Calculated properties

SrCo2SbF8 (P-1, no. 2) was studied in hybrid DFT (HSE06), where its calculated gap of one spin equals 4.56 eV.